GGA-PBE predicts that HfWSi4 [C2/m] has a volume of the conventional unit cell (Z = 2) of 179.9 Å³ and a volume per atom of 14.99 Å³.
MS2 predicts that NaLi2P [Fm-3m] has a cell volume (Z = 4) of 237.6 Å³.
GGA-PBE gives SrCaTi2O6 [P4/mmm] a unit cell volume of 119.9 Å³ and a number of formula units Z of 1.
GGA-PBE gives RbAu3Se2 [P-3m1] a volume of the unit cell (6 atoms) of 192.8 Å³.
vdW-DF-cx predicts that PaTe [Cmcm] has a unit cell volume of 209.3 Å³, a number of atoms in the cell of 8 and a volume per atom of 26.16 Å³.
r²SCAN gives CdHgSTe [Pmm2] a unit cell volume of 121.5 Å³, a number of formula units Z of 1 and a volume per atom of 30.37 Å³.
r²SCAN predicts that MnCu8Ga2 [C2/m] has a volume of the unit cell (22 atoms) of 271.0 Å³.
HSE06 gives InI (indium(I) iodide) [Fm-3m] a cell volume of 698.4 Å³ and a number of atoms in the cell of 16.
r²SCAN+U+rVV10 gives Mg2Mn2AsBr5 [P-3m1] a cell volume V of 508.8 Å³ and a number of atoms in the cell of 20.
r²SCAN predicts that In2GaAl2As5 [R3m] has a unit cell volume (hexagonal axes) of 750.7 Å³ and a number of formula units Z of 3.
r²SCAN predicts that Y2GaAlN4 [Cm] has a cell volume (16 atoms) of 232.7 Å³ and a volume per atom of 14.54 Å³.
r²SCAN+rVV10 gives Ba4PdP2 [I-42d] a conventional cell volume of 915.6 Å³, a number of formula units Z of 4 and a volume per atom of 32.70 Å³.
r²SCAN gives NbPt [P2/m] a volume of the unit cell (6 atoms) of 97.13 Å³.
CHGNet 0.3.0 (machine-learned potential) gives InGaPSb [Pmm2] (remark: doubtful: it relaxed to a cell whose proportions differ from the given one's by over 8%) a conventional cell volume of 218.8 Å³ and a number of formula units Z of 2.
r²SCAN gives KAuSe2 [P4/mbm] a unit cell volume (Z = 2) of 223.4 Å³.
MACE-MPA-0 (machine-learned potential) predicts that ScCdNi4 [F-43m] has a cell volume (Z = 4) of 327.2 Å³ and a volume per atom of 13.63 Å³.